DFT results

Q: What does PBEsol+DMFT give for NiCo5Al4 (P4/mmm) (at 5 GPa)?
A: The Sommerfeld parameter γ is 45.27 mJ/(mol K²).

Q: What does DFT (r2SCAN) give for IrPtP (P2_1/c)?
A: The distance to the convex hull is 55 meV per atom, the cohesive energy per atom is 5.83 eV/atom, the density of states at the Fermi energy is 0.27 per eV per atom, the band-structure Sommerfeld coefficient γ_band is 1.89 mJ/(mol K²), the crystal density is 15.11 g/cm3 and the E_form (SOC) is -0.402 eV/atom.

Q: What does DFT (r2SCAN) give for Sr2Pd2Zn15 (R-3m)?
A: The distance to the convex hull is 36 meV per atom, the cohesive energy per atom is 2.07 eV/atom, the density of states at the Fermi energy is 0.27 per eV per atom, the band-structure Sommerfeld coefficient γ_band is 12.0 mJ/(mol K²) and the crystal density is 7.27 g/cm3.

Q: What does DFT (r2SCAN) give for InGa2Sn2 (P4/mbm)?
A: The distance to the convex hull is 172 meV per atom, the cohesive energy per atom is 2.75 eV/atom, the density of states at the Fermi energy is 0.51 per eV per atom, the band-structure Sommerfeld coefficient γ_band is 6.05 mJ/(mol K²), the crystal density is 6.85 g/cm3 and the E_form (SOC) is 0.175 eV/atom.

Task: estimate the r2SCAN+rVV10 result for Cs5GeAs3 (Pnma).
Answer: heat capacity C_v at 50 K 144.9 J/(mol K), heat capacity C_v at 100 K 191.7 J/(mol K), heat capacity C_v at 200 K 214.2 J/(mol K), heat capacity C_v at 298 K 219.6 J/(mol K), heat capacity C_v at 600 K 223.2 J/(mol K) and heat capacity C_v at 1000 K 224.1 J/(mol K)

Task: estimate the PBEsol+DMFT result for BaTiAs2 (P63/mmc) (+3.6% biaxial strain in the (0001) plane).
Answer: Sommerfeld parameter γ 2.584 mJ/(mol K²)

Task: estimate the PBEsol+DMFT result for HfRhCoGa (F-43m) (applied [110]–[001] shear of +2.4%).
Answer: Sommerfeld parameter γ 20.908 mJ/(mol K²)

Task: estimate the DFT (r2SCAN) result for TiCr5P3 (P21/m).
Answer: distance to the convex hull 68 meV per atom, cohesive energy per atom 4.10 eV/atom, density of states at the Fermi energy 0.46 per eV per atom, band-structure Sommerfeld coefficient γ_band 9.72 mJ/(mol K²) and crystal density 5.77 g/cm3

Task: estimate the DFT (r2SCAN) result for Rh3Ir2Pd (P4/mmm).
Answer: distance to the convex hull 31 meV per atom, cohesive energy per atom 5.77 eV/atom, density of states at the Fermi energy 1.23 per eV per atom, band-structure Sommerfeld coefficient γ_band 17.40 mJ/(mol K²), crystal density 15.71 g/cm3 and E_form (SOC) -0.002 eV/atom

Q: What does DFT (r2SCAN) give for Ag2OF (Imma)?
A: The distance to the convex hull is 73 meV per atom, the cohesive energy per atom is 2.95 eV/atom, the density of states at the Fermi energy is 0.07 per eV per atom, the band-structure Sommerfeld coefficient γ_band is 0.64 mJ/(mol K²) and the crystal density is 7.45 g/cm3.

Q: What does r2SCAN+rVV10 give for amorphous Hf59Zr41 oxynitride with 39% N (remark: a learned potential made the glass)?
A: The S_vib at T = 300 K is 2.41 k_B per atom and the energy of zero-point motion is 67.9 meV per atom.

Task: estimate the DFT (r2SCAN) result for Ba2Cu(AsO4)2 (C2/m).
Answer: heat capacity C_v at 50 K 64 J/(mol K), heat capacity C_v at 100 K 131 J/(mol K), heat capacity C_v at 200 K 207 J/(mol K), heat capacity C_v at 298 K 248 J/(mol K), heat capacity C_v at 600 K 298 J/(mol K) and heat capacity C_v at 1000 K 313 J/(mol K)

Q: What does DFT (r2SCAN) give for Sr2Pt2Si (C2/c)?
A: The distance to the convex hull is 62 meV per atom, the cohesive energy per atom is 4.88 eV/atom, the density of states at the Fermi energy is 0.40 per eV per atom, the band-structure Sommerfeld coefficient γ_band is 4.75 mJ/(mol K²), the crystal density is 8.55 g/cm3 and the E_form (SOC) is -0.932 eV/atom.

Task: estimate the DFT (r2SCAN) result for SrLaSn2 (Pmc2_1).
Answer: distance to the convex hull 43 meV per atom, cohesive energy per atom 3.88 eV/atom, density of states at the Fermi energy 0.62 per eV per atom, band-structure Sommerfeld coefficient γ_band 5.84 mJ/(mol K²), crystal density 5.80 g/cm3 and E_form (SOC) -0.817 eV/atom

Q: What does r2SCAN+rVV10 give for La6IrP2S3 (C2/m)?
A: The distance to the convex hull is 38 meV per atom, the cohesive energy per atom is 6.08 eV/atom, the density of states at the Fermi energy is 0.46 per eV per atom, the band-structure Sommerfeld coefficient γ_band is 13.1 mJ/(mol K²), the crystal density is 6.21 g/cm3 and the E_form (SOC) is -1.960 eV/atom.

Task: estimate the a learned potential, quasi-harmonic to first order, at constant pressure, without any electrons' part, on a structure that the potential relaxed and DFT didn't result for Ti4Ge3Si (P21/m).
Answer: heat capacity at constant pressure at 300 K by a learned potential 181.6 J/(mol K)

Task: estimate the DFT (r2SCAN) result for ScZrCS (P-3m1).
Answer: distance to the convex hull 30 meV per atom, cohesive energy per atom 6.62 eV/atom, density of states at the Fermi energy 0.23 per eV per atom, band-structure Sommerfeld coefficient γ_band 2.20 mJ/(mol K²) and crystal density 4.84 g/cm3

Task: estimate the PBEsol+DMFT result for MnFe2Ni (I4/mmm) ((001) plane strained biaxially by +2%, remaining dimensions unchanged).
Answer: Sommerfeld parameter γ 77.24 mJ/(mol K²)

Q: What does DFT (r2SCAN) give for LaCe3Pr2N6 (C2/m)?
A: The distance to the convex hull is 0.0 meV per atom, the density of states at the Fermi energy is 0.53 per eV per atom, the band-structure Sommerfeld coefficient γ_band is 15.1 mJ/(mol K²), the crystal density is 7.52 g/cm3 and the net magnetic moment excluding Pr 4f moments is 0.00 μB per formula unit.

Q: What does r2SCAN+rVV10 give for La2IBr2 (C2/m)?
A: The distance to the convex hull is 43 meV per atom, the cohesive energy per atom is 4.30 eV/atom, the density of states at the Fermi energy is 0.42 per eV per atom, the band-structure Sommerfeld coefficient γ_band is 4.95 mJ/(mol K²), the crystal density is 5.65 g/cm3 and the E_form (SOC) is -1.714 eV/atom.

Q: What does DFT (r2SCAN) give for Li2CdSnS4 (Pmn21)?
A: The S_vib(50 K) is 29.6 J/(mol K), the S_vib(100 K) is 78.4 J/(mol K), the S_vib(200 K) is 165.6 J/(mol K), the S_vib(298 K) is 232.8 J/(mol K), the S_vib(600 K) is 363.2 J/(mol K) and the S_vib(1000 K) is 463.2 J/(mol K).

Q: What does PET-OMAD-S (machine-learned potential) give for Li4Al4Si3Ge (P-43m)?
A: The orientation-averaged linear thermal expansion coefficient α_L(300 K) is 12.53 ×10⁻⁶ K⁻¹, the Grüneisen γ(300 K) is 1.154, the isobaric heat capacity at 300 K is 259.3 J/(mol K) and the entropy (298.15 K) is 261.4 J/(mol K).

Q: What does r2SCAN+rVV10 give for Ba3Pd4Sb4 (Pmmm)?
A: The distance to the convex hull is 17 meV per atom, the cohesive energy per atom is 4.18 eV/atom, the density of states at the Fermi energy is 0.30 per eV per atom, the band-structure Sommerfeld coefficient γ_band is 7.8 mJ/(mol K²), the crystal density is 7.40 g/cm3 and the E_form (SOC) is -0.937 eV/atom.

Task: estimate the DFT (r2SCAN) result for Ca2Bi2O2S3 (C2/m).
Answer: heat capacity C_v at 50 K 60.3 J/(mol K), heat capacity C_v at 100 K 124.2 J/(mol K), heat capacity C_v at 200 K 182.7 J/(mol K), heat capacity C_v at 298 K 202.5 J/(mol K), heat capacity C_v at 600 K 218.7 J/(mol K) and heat capacity C_v at 1000 K 222.3 J/(mol K)